Computed values

Crystal, Symmetry, System, Method, Result
trigonal SnBi₄Po₇, P3̄m1, -, r²SCAN+rVV10, energy of formation -0.16 eV per atom
c-silicon, -, C_Si-Zn_Si, HSE06, binding energy (positive if they attract) (C_Si(0) + Zn_Si(0) → C_Si–Zn_Si(0)) 0.71 eV; binding energy (positive if they attract) (C_Si(0) + Zn_Si(-1) → C_Si–Zn_Si(-1)) 0.67 eV; binding energy (positive if they attract) (C_Si(0) + Zn_Si(-2) → C_Si–Zn_Si(-2)) 0.64 eV
Nb₂B₃(010)/CoSn₂(101) interface, -, -, r²SCAN+rVV10, work of separation 3.06 J/m²; shortest distance across 2.55 Å; contact potential -0.14 eV
tetragonal RuZnGe₄, I4/mcm, -, r2SCAN, quadrupole coupling size (Ge) 22.9 MHz; highest NQR line (Ge) 3.68 MHz